Simulation summary

## Hf3GeN [Cmcm]
r²SCAN results
bulk modulus: 181 GPa

## ordered Cs0.25Rb0.75Br [Pm-3m]
r²SCAN+rVV10 shifted to the HSE06 gap results
onset of direct absorption at 10 per μm: 6.31 eV
direct absorption at 589 nm: 0.00 per μm
efficiency of an ideal solar cell 0.5 μm thick by direct absorption: 0.0 %

## ScCo5 [P6/mmm]
r²SCAN results
magnetisation: 1.18 T

## C12H8Br2CoN4 [Pnnm]
r²SCAN+rVV10 shifted to the HSE06 gap results
refractive index at long wavelengths: 1.79
electronic permittivity: 3.19
refractive index at 589 nm: 1.84
birefringence at long wavelengths: 0.333
birefringence at 589 nm: 0.375
Abbe number: 17

## MgZr2Ir5B2 [P4/mbm]
r²SCAN results
plasma frequency: 3.40 eV
rms Fermi velocity: 4.98 ×10⁵ m/s
resistivity times mean free path: 22.5 ×10⁻¹⁶ Ω m²
lowest plasma frequency: 0.92 eV
highest plasma frequency: 5.74 eV
resistivity times mean free path along best axis: 8.06 ×10⁻¹⁶ Ω m²

## HfCo4As2 [P42/mnm]
r²SCAN results
formation energy: -0.34 eV/atom

## KIn2PuCl6 [R3]
r²SCAN+rVV10 results
calculated band gap: 1.14 eV

## LuAlO3 [Cmcm]
HSE06 results
calculated least direct gap: 5.26 eV
calculated band gap with spin-orbit coupling: 5.20 eV

## TlSb(CO3)2 [C2/c]
r²SCAN+rVV10 shifted to the HSE06 gap results
refractive index at long wavelengths: 1.90
electronic permittivity: 3.60
refractive index at 589 nm: 1.94
birefringence at long wavelengths: 0.161
birefringence at 589 nm: 0.174
Abbe number: 29

## Ba3CaBi2O9 [P-3m1]
HSE06 results
calculated band gap: 1.38 eV

## BaNi2SbAs [P4/nmm], 121Sb Mössbauer spectrum
r²SCAN results
isomer shift against InSb (Sb): 1.25 mm/s
quadrupole coupling (Sb): -3.45 mm/s
field gradient Vzz (Sb): 7.87 ×10²¹ V/m²
field gradient's asymmetry (Sb): 0.00

## β-SbBr3
perturbation theory (r²SCAN) results
electronic permittivity, as AMSET was given it: 4.2